Computed values

monoclinic Hf2Co7 (space group C2/m, no. 12) by PBEsol+DMFT → electronic specific heat coefficient Cel/T 96.39 mJ/(mol K²)
YPt5Si2 (space group Immm) by r2SCAN → E_hull 53 meV/atom, cohesive energy (E_coh) 6.19 eV atom⁻¹, electronic DOS g(EF) 0.38 per eV per atom, unenhanced Sommerfeld coefficient γ 7.12 mJ/(mol K²), mass density 14.13 g/cm^3, SOC-corrected formation energy -0.933 eV atom⁻¹
hexagonal V2InN (space group P6_3/mmc, no. 194) by PBEsol+DMFT → electronic specific heat coefficient Cel/T 9.548 mJ/(mol K²)
double perovskite tricalcium tellurate (Ca3TeO6) by r2SCAN → vib. entropy (50 K) 10 J/(mol K), vib. entropy (100 K) 44 J/(mol K), vib. entropy (200 K) 124 J/(mol K), vib. entropy (298 K) 194 J/(mol K), vib. entropy (600 K) 345 J/(mol K), vib. entropy (1000 K) 466 J/(mol K)
hexagonal SrGaSbO (space group P6_3mc, no. 186) by r2SCAN → heat capacity at 50 K and constant volume 30.8 J/(mol K), heat capacity at 100 K and constant volume 59.6 J/(mol K), heat capacity at 200 K and constant volume 82.8 J/(mol K), heat capacity at 298 K and constant volume 90.8 J/(mol K), heat capacity at 600 K and constant volume 97.2 J/(mol K), heat capacity at 1000 K and constant volume 98.8 J/(mol K)
tetragonal Pt5AuZn4 (space group P4/mmm, no. 123) by r2SCAN → E_hull 12 meV/atom, cohesive energy (E_coh) 4.27 eV atom⁻¹, electronic DOS g(EF) 0.26 per eV per atom, unenhanced Sommerfeld coefficient γ 6.2 mJ/(mol K²), mass density 16.33 g/cm^3, SOC-corrected formation energy -0.473 eV atom⁻¹
cubic LiInRh4O8 (space group F-43m, no. 216) by r2SCAN → heat capacity at 50 K and constant volume 27 J/(mol K), heat capacity at 100 K and constant volume 83 J/(mol K), heat capacity at 200 K and constant volume 193 J/(mol K), heat capacity at 298 K and constant volume 258 J/(mol K), heat capacity at 600 K and constant volume 322 J/(mol K), heat capacity at 1000 K and constant volume 339 J/(mol K)
Nb2Fe3Ir (space group P63/mmc) by r2SCAN → E_hull 54 meV/atom, cohesive energy (E_coh) 5.87 eV atom⁻¹, electronic DOS g(EF) 0.87 per eV per atom, unenhanced Sommerfeld coefficient γ 12.30 mJ/(mol K²), mass density 10.57 g/cm^3, SOC-corrected formation energy -0.214 eV atom⁻¹
Sr2Al6O11 (space group Pnnm) by r2SCAN → vib. entropy (50 K) 17 J/(mol K), vib. entropy (100 K) 66 J/(mol K), vib. entropy (200 K) 186 J/(mol K), vib. entropy (298 K) 298 J/(mol K), vib. entropy (600 K) 562 J/(mol K), vib. entropy (1000 K) 787 J/(mol K)
orthorhombic ScNiAl (space group Pnma, no. 62) by r2SCAN → E_hull 0.0 meV/atom, cohesive energy (E_coh) 4.74 eV atom⁻¹, electronic DOS g(EF) 0.45 per eV per atom, unenhanced Sommerfeld coefficient γ 3.18 mJ/(mol K²), mass density 4.59 g/cm^3
Cu9Al4 alloyed with Ni at 9 of 36 Cu positions by r2SCAN → volumetric change from elements to compound -4.87 %, formation energy relative to the pure elements -0.305 eV/atom, decomposition energy (compound minus competing phases) 0.038 eV/atom
LiAgCu4Ga2S8 (space group Amm2) by PBEsol+DMFT → electronic specific heat coefficient Cel/T 24.27 mJ/(mol K²)
RuNi2Al3 (space group P4/mmm) by PBEsol → lowest zone-centre optic mode frequency (negative when imaginary) 132.8 cm^-1, average linear CTE at 300 K 9.879 ×10⁻⁶ K⁻¹, Grüneisen parameter at 300 K 1.805, heat capacity at constant pressure (300 K) 136.32 J/(mol K), entropy S at T = 298.15 K 149.22 J/(mol K)
Cr2TaZrC4 (space group P2/m) by PBEsol+DMFT (remark: not the ground state) → electronic specific heat coefficient Cel/T 50.112 mJ/(mol K²)
rhombohedral Zr3Ag2Al7 (space group R-3m, no. 166) by r2SCAN → E_hull 81 meV/atom, cohesive energy (E_coh) 4.39 eV atom⁻¹, electronic DOS g(EF) 0.32 per eV per atom, unenhanced Sommerfeld coefficient γ 9.0 mJ/(mol K²), mass density 5.39 g/cm^3
tetragonal Nb5Mo4Co (space group P4/mmm, no. 123) by PBEsol+DMFT → electronic specific heat coefficient Cel/T 19.05 mJ/(mol K²)
monoclinic Hf2V4Zn3C3 (space group C2/c, no. 15) by r2SCAN → E_hull 0.0 meV/atom, cohesive energy (E_coh) 5.49 eV atom⁻¹, electronic DOS g(EF) 0.43 per eV per atom, unenhanced Sommerfeld coefficient γ 12.1 mJ/(mol K²), mass density 8.61 g/cm^3, SOC-corrected formation energy -0.596 eV atom⁻¹
non-crystalline Al0.46La0.38Hf0.16O1.58 by r2SCAN+rVV10 (remark: a learned potential made the glass) → vibrational entropy S_vib at 300 K 2.37 k_B per atom, zero point energy EZP 71.2 meV/atom
amorphous Ti71Nb9Te20 oxide by r2SCAN+rVV10 (remark: a learned potential made the glass) → vibrational entropy S_vib at 300 K 2.25 k_B per atom, zero point energy EZP 72.1 meV/atom
PdSb2 intermetallic by r2SCAN → volumetric change from elements to compound -11.2 %, formation energy relative to the pure elements -100.8 kJ/mol, decomposition energy (compound minus competing phases) -16.8 kJ/mol, Young's modulus E 97.6 GPa, bulk modulus of elasticity 96 GPa, modulus of rigidity (G) 37 GPa
orthorhombic KBiF4 (space group Pnma, no. 62), element: F by r2SCAN, harmonic, at constant volume → harmonic phonon specific heat Cph at 298 K using the r2SCAN functional 136.8 J/(mol K)
tetragonal Ca5LaMg4 (space group P4/mmm, no. 123) by r2SCAN → E_hull 51 meV/atom, cohesive energy (E_coh) 2.16 eV atom⁻¹, electronic DOS g(EF) 0.84 per eV per atom, unenhanced Sommerfeld coefficient γ 19.7 mJ/(mol K²), mass density 2.17 g/cm^3
monoclinic KEuSiSe4 (space group P2_1/m, no. 11) by r2SCAN+rVV10 → E_hull 4 meV/atom, cohesive energy (E_coh) 4.01 eV atom⁻¹, electronic DOS g(EF) 0.62 per eV per atom, unenhanced Sommerfeld coefficient γ 10.29 mJ/(mol K²), mass density 4.60 g/cm^3
monoclinic Hf3TaB4 (space group Pm, no. 6) by r2SCAN → E_hull 12 meV/atom, cohesive energy (E_coh) 7.29 eV atom⁻¹, electronic DOS g(EF) 0.34 per eV per atom, unenhanced Sommerfeld coefficient γ 6.48 mJ/(mol K²), mass density 12.68 g/cm^3, SOC-corrected formation energy -0.813 eV atom⁻¹